Simulation summary

compound & symmetry & theory & cell volume (22 atoms) [Å³] \\
\hline
Rb3Nb2V3O14 & P31m & r2SCAN & 369.8 \\